DFT results

| formula | space group | case | method | result |
|---|---|---|---|---|
| ZrNiIr | #194 | - | r2SCAN | E_form -0.71 eV per atom |
| Ba2RuIrGe2 | #115 | - | r²SCAN+rVV10 | stiffness matrix element C11 135 GPa; stiffness matrix element C12 43.5 GPa; stiffness matrix element C13 16.5 GPa; stiffness matrix element C33 18.4 GPa; stiffness matrix element C44 11.5 GPa; stiffness matrix element C66 64.5 GPa |
| beta-Ga2O3 | C2/m | C on O's site next to Ti on Ga's site | PBE0 | pair binding energy (C_O^{0} + Ti_Ga^{+1} → (C_O–Ti_Ga)^{+1}, energy cost of separating the pair) -0.02 eV; pair binding energy (C_O^{-1} + Ti_Ga^{0} → (C_O–Ti_Ga)^{-1}, energy cost of separating the pair) 0.71 eV |
| ReRh2 | #71 | - | r2SCAN | electronic density of states near the Fermi level (within about 0.2 eV) 0.827 states/eV per atom; Fermi velocity averaged over the Fermi surface 4.814 10⁵ m/s |